Computed values

| compound | symmetry | lab value | functional | remark | result |
|---|---|---|---|---|---|
| Pb8O5(AsO4)2 | C2/m, no. 12 | - | r2SCAN meta-GGA | - | E_f -1.38 eV per atom |
| Ba2PdPaO6 | P4/mmm, no. 123 | - | r2SCAN meta-GGA | - | Pa 5f orbital occupancy per atom 1.6; centre of gravity of the occupied Pa 5f states with respect to the Fermi energy -3.77 eV; O 2p orbital occupancy per atom 4.8; centre of gravity of the occupied O 2p states with respect to the Fermi energy -3.62 eV |
| C13H10ClNO | P21 | - | r2SCAN+rVV10 | - | E_f -0.10 eV per atom |
| Ag2Pt3O8 | C2/m, no. 12 | - | r2SCAN meta-GGA | - | C44 49.7 GPa; C55 24.2 GPa; C66 22.0 GPa; C15 -1.1 GPa; C25 -12.9 GPa; C35 -37.5 GPa |
| tetragonal Ba2YCu3O6 | P4/mmm, no. 123 | static permittivity = 20 (approximate value) | r2SCAN+U, with HSE06's ε∞ | - | static dielectric constant 15.3 |
| GdPdSn | P-62m, no. 189 | - | GGA-PBEsol | - | K0 102 GPa |
| PtSnO4 | I41md | - | r2SCAN with spin–orbit coupling | The undoped crystal's own electrons and holes change the coefficient by 10 μV/K or more up to 10¹⁸ per cm³ at 900 K, and the second set's often at heavier doping and lower temperature too. Those values hang on the gap, and on giving electrons and holes the same relaxation time. r2SCAN usually makes a gap too narrow. HSE06 gives these bands a gap of 2.63 eV | relaxation-time-normalized electrical conductivity of the undoped crystal parallel to the a axis at 900 K 0.0064 ×10¹⁸ per Ω m s; undoped electrical conductivity over relaxation time along the c axis at 900 K 0.0037 ×10¹⁸ per Ω m s |
| FeSb2Se4 | C2/m | - | r2SCAN+rVV10 | - | magnetization M 0.00 Bohr magnetons per atom |
| NaMnZrS3 | Cmcm | - | r2SCAN meta-GGA | - | Fermi-level density of states 0.24 per eV per atom |
| CaCu5-type ThIr5(0001)/monoclinic Te2O5(001) interface | - | - | r2SCAN+rVV10 | this method failed a lab check: work of separation | separation work 2.00 J/m² |
| ZnNi5 | R32, no. 155 | - | MS-B86bl | doubtful: it includes the strain energy of another functional's geometry | E_f -0.03 eV per atom |
| Cr2AsSe | P-6m2, no. 187 | - | r2SCAN meta-GGA | - | R(450 nm) 34 %; R(550 nm) 35 %; R(633 nm) 33 %; R(650 nm) 34 % |